formula, space group, method, remark, result
PrNdO2Br2, "P4mm, no. 99", r2SCAN+rVV10, 4f levels left out, E_above_hull 1 meV atom⁻¹; volumetric mass density 6.43 g/cm³
CdZnSeS, P3m1, r²SCAN, -, E_above_hull 87 meV atom⁻¹; cohesive energy per atom 2.79 eV atom⁻¹; volumetric mass density 5.00 g/cm³
Cs4GeS4, P42/nmc, r2SCAN+rVV10, -, E_above_hull 16 meV atom⁻¹; cohesive energy per atom 3.44 eV atom⁻¹; volumetric mass density 3.78 g/cm³
Rb2Hg2TeO6, "C2/m, no. 12", r²SCAN, -, E_above_hull 34 meV atom⁻¹; cohesive energy per atom 3.05 eV atom⁻¹; volumetric mass density 6.85 g/cm³; ΔHf (incl. SOC) -1.067 eV atom⁻¹
Rb3Ho2BiS6, "C2/m, no. 12", r2SCAN+rVV10, 4f levels left out, E_above_hull 0.0 meV atom⁻¹; volumetric mass density 5.03 g/cm³
TlNbF6, "R-3, no. 148", r²SCAN, -, E_above_hull 27 meV atom⁻¹; cohesive energy per atom 4.80 eV atom⁻¹; volumetric mass density 4.43 g/cm³; ΔHf (incl. SOC) -3.047 eV atom⁻¹
sodium hexanitritoiridate(III), "R-3m, no. 166", r²SCAN, -, E_above_hull 72 meV atom⁻¹; cohesive energy per atom 4.08 eV atom⁻¹; volumetric mass density 3.33 g/cm³; ΔHf (incl. SOC) -0.753 eV atom⁻¹
RbNa2TaO4, "I-42m, no. 121", r²SCAN, -, E_above_hull 35 meV atom⁻¹; cohesive energy per atom 5.23 eV atom⁻¹; volumetric mass density 4.66 g/cm³; ΔHf (incl. SOC) -2.451 eV atom⁻¹